Simulation summary

Q: What does PBE+D3 give for Nb3Au (Pm-3n)?
A: The magnetic moment is 0.00 μB per formula unit.